HSE06 predicts that GdNa3O3 (Pm-3m, #221) has a volume of the conventional unit cell (Z = 1) of 103.8 Å³.
r2SCAN+U gives InFe11O16 (Cmcm, #63) a volume of the conventional unit cell of 1233 Å³, a number of atoms in the cell of 112 and a volume per atom of 11.01 Å³.
PBEsol predicts that YSc4N5 (R-3m) has a volume of the conventional unit cell (hexagonal axes, 30 atoms) of 353.7 Å³ and a volume per atom of 11.79 Å³.
HISS gives In2YKI5Cl (P1, #1) a volume of the conventional unit cell of 450.1 Å³ and a number of atoms in the cell of 10.